Simulation summary

We ran DFT (r2SCAN) on a-Co–Ta (82 at.% Co and 18 at.% Ta) (remark: a learned potential made the glass; some cells are partly ordered; this method failed its lab check) and found that its phonon contribution to the thermal conductivity at 300 K is 0.70 W/(m·K).